Simulation summary

r²SCAN run on orthorhombic Sc2ZrNi4Ge2Si2 (space group Immm, orthorhombic) finished: E above hull = 70 meV/atom, cohesive energy of the solid = 5.28 eV atom⁻¹, DOS(EF) = 0.65 per eV per atom, bare linear specific-heat coefficient γb = 16.9 mJ/(mol K²), mass per unit volume = 6.42 g/cm3
r²SCAN run on tetragonal TiVCrFe (space group P4mm, tetragonal) finished: E above hull = 56 meV/atom, cohesive energy of the solid = 4.44 eV atom⁻¹, DOS(EF) = 0.68 per eV per atom, bare linear specific-heat coefficient γb = 6.40 mJ/(mol K²), mass per unit volume = 6.47 g/cm3
r²SCAN run on hexagonal Y5In4 (space group P63/mcm, hexagonal) finished: E above hull = 22 meV/atom, cohesive energy of the solid = 3.94 eV atom⁻¹, DOS(EF) = 0.59 per eV per atom, bare linear specific-heat coefficient γb = 12.42 mJ/(mol K²), mass per unit volume = 6.01 g/cm3
r²SCAN run on V5CrRu2 (space group I4/mmm) finished: E above hull = 22 meV/atom, cohesive energy of the solid = 5.22 eV atom⁻¹, DOS(EF) = 0.39 per eV per atom, bare linear specific-heat coefficient γb = 7.28 mJ/(mol K²), mass per unit volume = 8.12 g/cm3
r²SCAN run on tetragonal VAgSb (space group P4/nmm, tetragonal) finished: E above hull = 163 meV/atom, cohesive energy of the solid = 3.38 eV atom⁻¹, DOS(EF) = 0.45 per eV per atom, bare linear specific-heat coefficient γb = 3.15 mJ/(mol K²), mass per unit volume = 7.56 g/cm3, energy of formation including the spin-orbit interaction = -0.017 eV atom⁻¹
r²SCAN run on Sc3Rh5Pd2P2 (space group I4/mmm) finished: E above hull = 41 meV/atom, cohesive energy of the solid = 5.51 eV atom⁻¹, DOS(EF) = 0.52 per eV per atom, bare linear specific-heat coefficient γb = 14.9 mJ/(mol K²), mass per unit volume = 8.19 g/cm3
r²SCAN run on La2Ni2GeP (space group P-6m2) finished: E above hull = 16 meV/atom, cohesive energy of the solid = 5.08 eV atom⁻¹, DOS(EF) = 0.50 per eV per atom, bare linear specific-heat coefficient γb = 7.08 mJ/(mol K²), mass per unit volume = 6.84 g/cm3
r²SCAN run on cubic Mg6Cu16Si7 (space group Fm-3m, cubic) finished: E above hull = 0.0 meV/atom, cohesive energy of the solid = 3.82 eV atom⁻¹, DOS(EF) = 0.19 per eV per atom, bare linear specific-heat coefficient γb = 13.3 mJ/(mol K²), mass per unit volume = 5.81 g/cm3; vs measured: density = 5.57 g/cm³ (Th6Mn23 type)
r2SCAN+rVV10 run on orthorhombic BaCuMgTe3 (space group Cmcm, orthorhombic) finished: E above hull = 69 meV/atom, cohesive energy of the solid = 3.62 eV atom⁻¹, DOS(EF) = 0.50 per eV per atom, bare linear specific-heat coefficient γb = 7.14 mJ/(mol K²), mass per unit volume = 5.82 g/cm3, energy of formation including the spin-orbit interaction = -1.010 eV atom⁻¹
r²SCAN run on orthorhombic Mg3Zn2In (space group Cmmm, orthorhombic) finished: E above hull = 90 meV/atom, cohesive energy of the solid = 1.80 eV atom⁻¹, DOS(EF) = 0.34 per eV per atom, bare linear specific-heat coefficient γb = 4.86 mJ/(mol K²), mass per unit volume = 4.58 g/cm3
r²SCAN run on tetragonal Ca5Cu2Sn (space group I4/mcm, tetragonal) finished: E above hull = 20 meV/atom, cohesive energy of the solid = 3.01 eV atom⁻¹, DOS(EF) = 0.41 per eV per atom, bare linear specific-heat coefficient γb = 7.76 mJ/(mol K²), mass per unit volume = 3.25 g/cm3, energy of formation including the spin-orbit interaction = -0.327 eV atom⁻¹
r²SCAN run on tetragonal Pt5SnSb (space group P4/mmm, tetragonal) finished: E above hull = 29 meV/atom, cohesive energy of the solid = 5.23 eV atom⁻¹, DOS(EF) = 0.42 per eV per atom, bare linear specific-heat coefficient γb = 6.86 mJ/(mol K²), mass per unit volume = 16.4 g/cm3, energy of formation including the spin-orbit interaction = -0.288 eV atom⁻¹
r²SCAN run on monoclinic YAg2SnS4 (space group P2/m, monoclinic) finished: E above hull = 45 meV/atom, cohesive energy of the solid = 4.04 eV atom⁻¹, DOS(EF) = 0.16 per eV per atom, bare linear specific-heat coefficient γb = 3.04 mJ/(mol K²), mass per unit volume = 5.45 g/cm3, energy of formation including the spin-orbit interaction = -0.918 eV atom⁻¹
r²SCAN run on rhombohedral RuRh2PtGa4 (space group R-3m, rhombohedral) finished: E above hull = 60 meV/atom, cohesive energy of the solid = 4.88 eV atom⁻¹, DOS(EF) = 0.38 per eV per atom, bare linear specific-heat coefficient γb = 7.20 mJ/(mol K²), mass per unit volume = 11.75 g/cm3, energy of formation including the spin-orbit interaction = -0.589 eV atom⁻¹
r²SCAN run on Pd8SnAs2 (space group P-1) finished: E above hull = 20 meV/atom, cohesive energy of the solid = 4.22 eV atom⁻¹, DOS(EF) = 0.34 per eV per atom, bare linear specific-heat coefficient γb = 8.9 mJ/(mol K²), mass per unit volume = 10.67 g/cm3, energy of formation including the spin-orbit interaction = -0.415 eV atom⁻¹
r2SCAN+rVV10 run on Ba6Ge2NF (space group Fm-3m) finished: E above hull = 48 meV/atom, cohesive energy of the solid = 3.90 eV atom⁻¹, DOS(EF) = 0.02 per eV per atom, bare linear specific-heat coefficient γb = 0.5 mJ/(mol K²), mass per unit volume = 5.29 g/cm3
r²SCAN run on CuCoTe4 (space group C2/m) finished: E above hull = 41 meV/atom, cohesive energy of the solid = 3.02 eV atom⁻¹, DOS(EF) = 0.38 per eV per atom, bare linear specific-heat coefficient γb = 5.40 mJ/(mol K²), mass per unit volume = 7.41 g/cm3, energy of formation including the spin-orbit interaction = -0.069 eV atom⁻¹
r²SCAN run on hexagonal BaZnSn (space group P63/mmc, hexagonal) finished: E above hull = 7 meV/atom, cohesive energy of the solid = 2.89 eV atom⁻¹, DOS(EF) = 0.22 per eV per atom, bare linear specific-heat coefficient γb = 1.53 mJ/(mol K²), mass per unit volume = 5.61 g/cm3, energy of formation including the spin-orbit interaction = -0.631 eV atom⁻¹
r²SCAN run on orthorhombic SrPd3Si2 (space group Imma, orthorhombic) finished: E above hull = 0.0 meV/atom, cohesive energy of the solid = 4.69 eV atom⁻¹, DOS(EF) = 0.48 per eV per atom, bare linear specific-heat coefficient γb = 6.72 mJ/(mol K²), mass per unit volume = 7.32 g/cm3
r²SCAN run on tetragonal Sc5NiPd4 (space group P4/mmm, tetragonal) finished: E above hull = 4 meV/atom, cohesive energy of the solid = 4.94 eV atom⁻¹, DOS(EF) = 0.60 per eV per atom, bare linear specific-heat coefficient γb = 14.1 mJ/(mol K²), mass per unit volume = 6.76 g/cm3
r2SCAN+rVV10 run on rhombohedral Sr2NiGe (space group R3m, rhombohedral) finished: E above hull = 90 meV/atom, cohesive energy of the solid = 3.62 eV atom⁻¹, DOS(EF) = 0.83 per eV per atom, bare linear specific-heat coefficient γb = 7.84 mJ/(mol K²), mass per unit volume = 4.10 g/cm3
r²SCAN run on SrAgSn2 (space group Cmcm) finished: E above hull = 65 meV/atom, cohesive energy of the solid = 3.20 eV atom⁻¹, DOS(EF) = 0.39 per eV per atom, bare linear specific-heat coefficient γb = 3.68 mJ/(mol K²), mass per unit volume = 6.69 g/cm3, energy of formation including the spin-orbit interaction = -0.400 eV atom⁻¹
r²SCAN run on GaTi2S4 (space group Fd-3m) finished: E above hull = 54 meV/atom, cohesive energy of the solid = 4.77 eV atom⁻¹, DOS(EF) = 0.14 per eV per atom, bare linear specific-heat coefficient γb = 2.38 mJ/(mol K²), mass per unit volume = 3.70 g/cm3
r²SCAN run on tetragonal Y2Ir3CuP4 (space group P-4m2, tetragonal) finished: E above hull = 101 meV/atom, cohesive energy of the solid = 5.70 eV atom⁻¹, DOS(EF) = 0.39 per eV per atom, bare linear specific-heat coefficient γb = 9.2 mJ/(mol K²), mass per unit volume = 9.73 g/cm3, energy of formation including the spin-orbit interaction = -0.993 eV atom⁻¹